First-principles data

r2SCAN shifted to the HSE06 gap gives zircon-type YbAsO4 a static refractive index n(0) of 1.72, a high-frequency dielectric constant ε∞ of 2.97, a refractive index n (λ = 589 nm) of 1.74, an optical anisotropy Δn in the long-wavelength limit of 0.087, a refractive-index anisotropy at 589 nm of 0.091 and an Abbe value of 78.
r2SCAN shifted to the HSE06 gap gives ZrSnGe2O7 (C2) a static refractive index n(0) of 2.00, a high-frequency dielectric constant ε∞ of 4.02, a refractive index n (λ = 589 nm) of 2.06, an optical anisotropy Δn in the long-wavelength limit of 0.070, a refractive-index anisotropy at 589 nm of 0.077 and an Abbe value of 24.